Calculated properties

Crystal & Symmetry & Case & Functional & E_vac − E_F [eV] \\
\hline
Mg₃Ir₂CuIn₃(101̄0) surface & P6̄2m & 19.8 Å thin film & TM & 4.2 \\
Sc2TiIr5B2 & P4/mbm & (101) surface & r²SCAN & 3.6 \\
La2Bi & I4/mmm & (114) surface & r²SCAN & 2.8 \\
Ca₆Mg₂N(1 1 1) surface & Fm3̄m & 11.8 Å thin film & WC & 3.3 \\
MoCu₅(1 1 0) surface & P4/mmm & 3.6 Å thin film & HSE06 & 4.4 \\
filled skutterudite PrRu₄Sb₁₂(2 1 1) surface & - & Ru (out of PrRu₂) termination above Sb & r²SCAN & 4.5 \\
Ni₄Pt₃(0001) surface & R3̄m & - & r²SCAN & 5.2 \\
Mg₂Ni₃Rh(0001) surface & R3̄m & Mg termination above Rh & r²SCAN & 4.2 \\
Mg₁₃Co(0 0 1) surface & C2/m & Mg termination above 2 Mg & r²SCAN & 3.6 \\
Sr₂Zn₂As₃(0 0 1) surface & C2/m & Sr termination above As & r²SCAN & 3.3 \\
Sc₂Mn₂GeSiC(2 0 1̄) surface & Cm & Si termination above Mn & r²SCAN & 4.7 \\
LaGeH(1 1 1) surface & Pnma & - & r²SCAN & 3.8 \\
Pt₄B(011̄2) surface & R3̄m & 2 Pt termination above Pt₂B & r²SCAN & 5.5 \\
MnFeB2 & P21/m & (100) surface, ending in MnB over FeB & r²SCAN & 4.5 \\
LaCo₂Ge₂(1 0 3) surface & I4/mmm & Co termination above Ge & r²SCAN & 3.9 \\
ZrNi₂P₂(0 0 1) surface & I4/mmm & a half layer of Zr termination above P & r²SCAN & 2.9 \\
Zn₃Bi₄Sb₂(1 1 0) surface & P1̄ & - & r2SCAN+rVV10 & 4.2 \\
ZrNb₃C₃(112̄0) surface & R3m & 4.7 Å thin film & r²SCAN & 3.4 \\
CaPdIn₂(0 1 0) surface & Cmcm & Ca termination above 2 In & r²SCAN & 3.0 \\
SrZnBi₂(1 0 3) surface & I4/mmm & a half layer of Bi termination above Sr & r2SCAN+rVV10 & 3.3 \\
HfPd5Cu2 & I4/mmm & (100) surface, 6.0 Å film & r²SCAN & 4.7 \\
Ba2SrB18 & P4/mmm & (001) surface, ending in half a plane of Ba over B, 4 B, B and Sr & r²SCAN & 2.4 \\
Ti₄TaRu₅(1 1 0) surface & P4/mmm & 4.3 Å thin film & PBEsol & 4.5 \\
Y₅Sb₃(112̄2) surface & P6₃/mcm & - & r²SCAN & 3.1 \\
Ag4CuIn & P4/mmm & (110) surface, 6.3 Å film & HSE06 & 4.2 \\
Cr3Si-type Mo₃Al(1 0 0) surface & - & - & PBEsol & 4.4 \\
CuHgTe2 & I-42d & (001) surface & r2SCAN+rVV10 & 5.1 \\
ErZnTl(112̄1) surface & P6₃/mmc & ZnTl termination above Er & r²SCAN & 4.1 \\
MgLaY(1 0 0) surface & I4mm & 3.7 Å thin film & PBEsol & 3.1 \\
Mo₂Ir₃B₅(0 3 1) surface & Imm2 & Ir termination above B, Ir, B, Ir and 2 B & r²SCAN & 5.0 \\
TlCrTe₂(101̄1) surface & P3̄m1 & a half layer of Te termination above a half layer of Cr, a half layer of Te and Tl & r2SCAN+rVV10 & 4.7 \\
ZrPdPb(0001) surface & P6₃/mmc & - & r²SCAN & 3.5 \\